First-principles data

Within r²SCAN+rVV10 shifted to the HSE06 gap, Cs2MnNp2Se6 (space group C2/m) is found to have a refractive index at long wavelengths of 2.36, an electronic permittivity of 5.59, a refractive index at 589 nm of 2.46, a birefringence at long wavelengths of 0.285, a birefringence at 589 nm of 0.476 and an onset of direct absorption at 1 per μm of 1.88 eV.

Cs2CaCrI6 (space group C2/m) was studied in r²SCAN+U+rVV10 shifted to the HSE06 gap, where its refractive index at long wavelengths equals 1.89, its electronic permittivity equals 3.59, its refractive index at 589 nm equals 1.97, its birefringence at long wavelengths equals 0.044, its birefringence at 589 nm equals 0.081 and its onset of direct absorption at 1 per μm equals 2.45 eV.

K5HF4 (space group R-3m) was studied in r²SCAN shifted to the HSE06 gap, where its refractive index at long wavelengths equals 1.44, its electronic permittivity equals 2.07, its refractive index at 589 nm equals 1.45, its birefringence at long wavelengths equals 0.001, its birefringence at 589 nm equals 0.001 and its Abbe number equals 50.

PbCd2O4 (space group Pbam) was studied in r²SCAN shifted to the HSE06 gap, where its refractive index at long wavelengths equals 2.28, its electronic permittivity equals 5.22, its refractive index at 589 nm equals 2.57, its birefringence at long wavelengths equals 0.037, its birefringence at 589 nm equals 0.121 and its onset of direct absorption at 1 per μm equals 1.90 eV.

C12H16NiS8 (space group P1) was studied in r²SCAN+rVV10 shifted to the HSE06 gap, where its refractive index at long wavelengths equals 3.44, its electronic permittivity equals 11.9, its refractive index at 589 nm equals 1.92, its birefringence at long wavelengths equals 3.231, its birefringence at 589 nm equals 0.564 and its onset of direct absorption at 1 per μm equals 0.34 eV.

Ca2MoO4F (space group C2/m) was studied in r²SCAN+U shifted to the HSE06 gap, where its refractive index at long wavelengths equals 2.13, its electronic permittivity equals 4.56, its refractive index at 589 nm equals 2.23, its birefringence at long wavelengths equals 0.327, its birefringence at 589 nm equals 0.388 and its Abbe number equals 15.

C7H13Cl2N3O2 (space group P21) was studied in r²SCAN+rVV10 shifted to the HSE06 gap, where its refractive index at long wavelengths equals 1.65, its electronic permittivity equals 2.73, its refractive index at 589 nm equals 1.67, its birefringence at long wavelengths equals 0.166, its birefringence at 589 nm equals 0.177 and its Abbe number equals 45.

Ba2SrCaS4 (space group P2/m) was studied in r²SCAN+rVV10 shifted to the HSE06 gap, where its refractive index at long wavelengths equals 2.12, its electronic permittivity equals 4.49, its refractive index at 589 nm equals 2.21, its birefringence at long wavelengths equals 0.008, its birefringence at 589 nm equals 0.012 and its Abbe number equals 16.